## Ta-Cu-Ir-Pt glass (23 at.% Cu, 8 at.% Ir and 7 at.% Pt, balance Ta)
DFT (r2SCAN) results
remark: a learned potential made the glass; some cells are partly ordered; not converged
thermoelectric power at room temperature: 2.0 μV/K

## amorphous W77N18Si5
DFT (r2SCAN) results
remark: a learned potential made the glass; some cells are partly ordered; not converged
thermoelectric power at room temperature: -3.2 μV/K

## Al-Y-Ni glass (6.4 at.% Y and 5.6 at.% Ni, balance Al)
DFT (r2SCAN) results
remark: a learned potential made the glass; not converged
thermoelectric power at room temperature: -5.0 μV/K

## amorphous B-Mo-W-Ti (31 at.% Mo, 19 at.% W and 10 at.% Ti, balance B)
DFT (r2SCAN) results
remark: a learned potential made the glass; not converged
thermoelectric power at room temperature: 1.3 μV/K